Simulation summary

r²SCAN predicts that PrCdGa (space group No. 189) has a CIE 1976 lightness of 81, an a* (CIELAB colour) of -2, a b* of 1 and a metric chroma C*ab of 3.
r²SCAN+rVV10 gives CsPrZnSe₃ (space group No. 63) an enthalpy of formation of -1.63 eV atom⁻¹.
r²SCAN+rVV10 predicts that AlSO₂Cl₃ (space group No. 2) has an energy above the ground-state hull of 48 meV per atom, an energy of cohesion of 3.92 eV atom⁻¹ and a mass density of 2.15 g/cm^3.
r²SCAN gives Ti₅Ga₃ (space group No. 140) an incompressibility of 124 GPa.
r²SCAN predicts that Y₂Pd₄AlGe₃ (space group No. 115) has a CIE 1976 lightness of 77, an a* (CIELAB colour) of 2, a b* of 11 and a metric chroma C*ab of 11.
SevenNet-l3i5 (machine-learned potential) gives CsNbO₃ (cesium metaniobate) (space group No. 99) an arithmetic mean of the Voigt and Reuss shear moduli of 29.65 GPa, a Young's modulus (Voigt–Reuss–Hill average) of 76.97 GPa, a C11 of 142.3 GPa, a C12 of 80.07 GPa, a C13 of 36.34 GPa and a C33 of 60.78 GPa.
r²SCAN gives Na₃Mg₂SbSe₆ (space group No. 12) a mean Bader effective charge QB of Na of 0.85 e, a mean Bader effective charge QB of Mg of 1.68 e, a mean Bader effective charge QB of Sb of 1.36 e and a mean Bader effective charge QB of Se of -1.21 e.
r²SCAN predicts that RhSbS (space group No. 198) has a piezoelectric stress coefficient e33 maximized over crystal orientation of 0.13 C m⁻², a maximum d33 over all directions of 0.9 pC/N, a largest shear piezoelectric modulus d of 1.6 pC/N, a magnitude of the hydrostatic piezoelectric coefficient dh of 0.0 pC/N, a maximum longitudinal g coefficient of 4.7 mV m/N and a maximum k_t² of 0.0 %.